Computed values

Crystal, Symmetry, Case, Method, Result
GaPSe4, I-4, temperature: 300 K, r2SCAN+rVV10, κ_L along a 3.0 W/(m·K); κ_L along b 3.0 W/(m·K); phonon thermal conductivity parallel to c 4.6 W/(m·K)
HfTiGe, I4/mmm, -, DFT-PBEsol, lowest Γ-point phonon frequency excluding acoustic modes (imaginary reported as negative) 94.62 1/cm